Simulation summary

* Ti<sub>6</sub>CuSe<sub>2</sub> (P-62m, hexagonal): GGA-PBEsol unit cell volume (Z = 1) 137.9 Å³
* Rh3Ge2 (P-3m1): optB88-vdW volume of the conventional unit cell (Z = 1) 77.93 Å³
* bcc Ag: MACE-MPA-0 (machine-learned potential) volume of the conventional unit cell (2 atoms) 36.53 Å³, volume per atom 18.26 Å³
* Cu<sub>2</sub>AuAsSe<sub>4</sub> (I-42m, tetragonal): MACE-MPA-0 (machine-learned potential) unit-cell volume 376.0 Å³, number of atoms in the cell 16